Ga2SSe2 [Imm2], at 300 K / r2SCAN+rVV10 / lattice thermal conductivity within one 100 nm grain (a) 9.8 W/(m K) / lattice thermal conductivity within one 100 nm grain (b) 4.0 W/(m K) / lattice thermal conductivity within one 100 nm grain (c) 3.7 W/(m K)
Ba2FeO3F [P4/nmm], at 600 K / r2SCAN+U / lattice thermal conductivity within one 100 nm grain (a) 2.3 W/(m K) / lattice thermal conductivity within one 100 nm grain (b) 2.3 W/(m K) / lattice thermal conductivity within one 100 nm grain (c) 0.93 W/(m K)